GaMg₆Ca (Amm2, #38); r2SCAN; average partial charge on calcium by Bader partitioning: 1.19 e; average partial charge on gallium by Bader partitioning: -2.58 e
Zr2SeS3 (Pmn21); HSE06 + SOC; intrinsic carrier concentration n_i at T = 900 K: 2.7e+16 per cm³
Ga₂Pt₂ScIn (P3̄m1, #164), at a pressure of 5 GPa; PBEsol; electronic DOS in a window of about ±0.2 eV centered on the Fermi energy: 0.432 states/eV per atom
monolayer CdCl₂ stacked on monolayer HfSe₃; HSE06 with r2SCAN's spin-orbit shift; theoretical bandgap of HfSe₃: 1.05 eV; theoretical bandgap of CdCl₂: 5.39 eV
PbLiRbO₃ (P2₁/m, #11); DD-r2SCANH with spin-orbit coupling; theoretical bandgap energy: 3.83 eV
PuCaLi₂F₈ (I4̄, #82); r2SCAN+U; net magnetization: 0.32 T
ZnAuY (P6₃/mmc, #194); r2SCAN; PDOS(E_F) of yttrium 4d orbitals per eV per atom of Y: 1.01; PDOS(E_F) of gold 5d orbitals per eV per atom of Au: 0.064; PDOS(E_F) of zinc 3d orbitals per eV per atom of Zn: 0.007
MnCuNa₂Cl₆ (P1, #1); r2SCAN+U; NN Cu–Cl separation: 2.31 Å; NN Mn–Cl separation: 2.42 Å; NN Na–Cl separation: 2.69 Å
a-GeSe (atomic ratio Ge:Se = 25:75); r2SCAN+rVV10 (remark: a learned potential made the glass); density: 4.180 g cm⁻³; Young's modulus: 14.735 GPa; average CN: 2.500; mean nearest-neighbour bond distance: 2.375 Å; per-atom formation energy: -0.138 eV atom⁻¹
NdMg₂ (100) [Fd3̄m]/CdGeAs₂ (101) [I4̄2d] interface; r2SCAN+rVV10 with HSE06 band edges (remark: this method failed a lab check: a barrier's change between two metals on one substrate; 4f levels left out); n-type Schottky barrier: 0.20 eV; p-type Schottky barrier: 0.26 eV
Y4Pd3Au (Pmm2); r2SCAN; DOS at the Fermi level (SOC included): 0.62 per eV per atom
BiGaY₂ (Cmcm, #63); r2SCAN+rVV10; enthalpy of formation: -0.90 eV atom⁻¹
open-framework Si (Si24) (Cmcm), V substituting for Si (site 2 of 3), 1 in 36; PBEsol; substitutional energy: 2.97 eV
TaGa₅La₃O₁₄ (P321, #150); r2SCAN; density of states at the Fermi level: 0.15 per eV per atom
Pd8Cu2In (C2/m), (100) surface, 13.2 Å film; r2SCAN; E_vac − E_F: 4.76 eV
WV₆ (R3̄, #148); PET-OMAD-S (machine-learned potential); enthalpy of formation: -0.02 eV atom⁻¹
La2Pd2Ag3 (C2/m); r2SCAN; average partial charge on lanthanum by Bader partitioning: 1.48 e; average partial charge on palladium by Bader partitioning: -0.95 e; average partial charge on silver by Bader partitioning: -0.36 e
Be₂CdK₂S₄ (C2/m, #12); r2SCAN; average volume of potassium atoms by Bader partitioning: 20.9 Å^3; average volume of cadmium atoms by Bader partitioning: 16.8 Å^3; average volume of beryllium atoms by Bader partitioning: 2.1 Å^3; average volume of sulfur atoms by Bader partitioning: 31.3 Å^3
Ba₂SiSe₄ (P2₁/m, #11), neutral Si vacancy, Si-rich chemical potentials; r2SCAN+rVV10; change in total magnetic moment: 0.0 Bohr magnetons
Rb8Fe2O7 (P21/c), (010) surface, ending in Rb over Rb, O, FeO2, Rb, Rb, O, Rb, Rb, FeO2, O, Rb, Rb, Rb, Rb, O, FeO2, Rb and Rb; r2SCAN+U; vertical relaxation of surface rubidium (negative towards the centre of the slab): -0.17 Å
Mn2Ir (Cmcm); PBEsol+DMFT at 600 K with a fixed double counting, paramagnetic; DMFT bandgap E_g in the PM phase: 0.0 eV; largest DMFT instantaneous on-site magnetic moment (z component): 3.62 Bohr magnetons; largest long-lived local moment along one axis in paramagnetic DMFT: 3.40 Bohr magnetons
In₂AuBa₈ (C2/m, #12); r2SCAN; unit-cell edge length a: 21.28 Å; cell length b: 5.973 Å; c-axis length: 8.152 Å; density: 5.124 g cm⁻³; average nearest-neighbor distance: 3.509 Å; lattice angle β of the conventional cell: 107.4 deg
IrNiO₄ (P2/c, #13), double counting: following, bands: r2scan, kelvin: 600; r2SCAN+DMFT at 600 K, paramagnetic; DMFT bandgap E_g in the PM phase: 0.0 eV; DMFT persistent local moment: 0.60 Bohr magnetons; instantaneous on-site magnetic moment m_inst (DMFT): 1.4 Bohr magnetons
CoIrTa (P6₃/mmc, #194); r2SCAN; lowest zone-center optical phonon frequency (negative if imaginary): 113.0 1/cm